Simulation summary

Formula	Space group	Functional	Maximum phonon frequency [1/cm]	Frequency of the highest longitudinal optical (LO) mode at the Γ point [1/cm]	Centroid of the phonon DOS [1/cm]	Debye temp. (from avg. phonon frequency) [K]	Largest phonon band gap [1/cm]	Vibrational energy at 0 K [meV/atom]
BaPd2S4	No. 11	r2SCAN	476	476	206	395	104	38.3
Sr2AgAuO4	No. 12	r2SCAN	618	618	255	489	18	47.4